Q: What does r²SCAN shifted to the HSE06 gap give for magnesium sulfide in Pmmn, orthorhombic?
A: The lowest photon energy with direct absorption coefficient α_dir ≥ 1 μm⁻¹ is 4.54 eV, the computed blueshift of the absorption onset from the bandgap is 0.10 eV, the lowest photon energy with direct absorption coefficient α_dir ≥ 10 μm⁻¹ is 5.34 eV, the direct contribution to the absorption coefficient at 589 nm is 0.00 per μm and the photovoltaic efficiency limit of a 0.5 μm film from direct optical transitions is 0.0 %.